DFT results

Formula & Space group & Theory & ρ$_{0λ}$ within the basal plane [10⁻¹⁶ Ω m²] & ρλ figure of merit for c-axis transport [10⁻¹⁶ Ω m²] \\
\hline
AlNbRu$_{2}$ & P4/mmm & r²SCAN & 16.66 & 36.55 \\